## Ag₂Au₈Si (space group Imm2)
DFT (r2SCAN) results
V/N: 17.7 Å³ per atom

## P31c Si3N4(10-10) on Pm-3m FeCo(110)
r2SCAN+rVV10 results
remark: an idealized interface; this method failed its lab check
clamped-ion interfacial 1/C: -1.7 m²/F
added EOT (electronic response only): -0.6 Å

## CdInAsS (space group R3m)
r2SCAN+rVV10 results
principal EFG component Vzz at the As site: -2.87 ×10²¹ V/m²
asymmetry parameter η of the As EFG tensor: 0.00
unsigned quadrupole coupling constant (QCC) of As: 21.6 MHz
frequency of the uppermost As NQR line: 10.8 MHz
principal EFG component Vzz at the S site: 1.61 ×10²¹ V/m²
asymmetry parameter η of the S EFG tensor: 0.00

## ScNbS₄ (space group P2/c)
DFT (r2SCAN) results
calculated Eg (direct): 0.785 eV

## TiSnSe (space group P4/nmm)
DFT (r2SCAN) results
L*: 77
a* (CIELAB colour): -1
CIELAB yellow-blue coordinate b*: -3
CIELAB chroma C*: 4

## Ba3NSe (space group C2/c)
hybrid DFT (HSE06) results
calculated band-gap energy: 0.10 eV

## Ag₃Zn (space group P4/mmm)
DFT (r2SCAN) results
mean atoms-in-molecules (AIM) basin volume for Ag: 17.5 Å^3
mean atoms-in-molecules (AIM) basin volume for Zn: 13.3 Å^3

## LaMgPt₄ (space group F4̄3m)
DFT (r2SCAN) results
nearest-neighbour Pt–Pt distance: 2.68 Å
minimum La–Pt interatomic distance: 3.17 Å
minimum Mg–Pt interatomic distance: 3.17 Å

## InAs2Se6 (space group C2/c)
r2SCAN+rVV10 results
plasma frequency ωp: 1.06 eV
vF,rms: 4.16 ×10⁵ m/s
product of resistivity and mean free path: 201 ×10⁻¹⁶ Ω m²
smallest intraband plasma frequency: 0.13 eV
largest principal plasma frequency: 1.80 eV
resistivity–mean free path product along the best axis: 70.7 ×10⁻¹⁶ Ω m²

## CeH₂CP₂O₆ (space group C2/m), T/K = 600
r2SCAN+U results
lattice thermal conductivity κL of an individual 100 nm crystallite along the b axis: 2.0 W m⁻¹ K⁻¹
intragranular κ_lat along the c axis (grain size 100 nm): 2.1 W m⁻¹ K⁻¹

## CsNa₂LiH₄ (space group Cmcm)
hybrid DFT (HSE06) results
calculated band-gap energy: 4.17 eV

## YPd₃S₄ (space group Pm3̄n)
DFT (r2SCAN) results
ΔSC: 0.35 meV
relative variation of the superconducting energy gap Δ: 39 %
λL: 98 nm
SC coherence length (ξ): 100 nm
electronic specific heat coefficient γ including electron-phonon enhancement: 18 mJ/(K² mol of formula units)
density of states at the Fermi level for both spins: 0.58 per eV per atom